| crystal | space group | method | result |
|---|---|---|---|
| tavorite-type lithium cobalt fluorosulfate | - | r2SCAN+U | mh at 3° to [001] 3.4 m₀; hole mass along an axis tilted 25° from [110] 8.4 m₀ |
| TiPt2S2Se4 | P3m1, #156 | vdW-DF2 | formation energy from the elements -0.66 eV per atom |